IrPSeS₃ in C2/m was studied in r2SCAN+rVV10, where its density of states effective mass of holes equals 2.4 m₀, its valence band effective density of states Nv at 300 K equals 9.3e+19 cm^-3 and its ΔE(VB1–VB2) equals 0.14 eV.